tetragonal Y3OsZn2 (space group P4/mmm, no. 123) / DFT-PBEsol / unit cell volume 125.6 Å³ / number of atoms in the cell 6
Ba5(BO3)3F (space group Pnma) / HSEsol / unit cell volume 1134 Å³ / number of formula units Z 4